According to r2SCAN+rVV10, Ag12Ti5SnS18 in P3 has a cell volume of 713.9 Å³ and a number of atoms in the cell of 36.

At the r2SCAN level, CrRu3 in #44 shows a volume of the unit cell of 107.0 Å³, a number of atoms in the cell of 8 and a volume per atom of 13.37 Å³.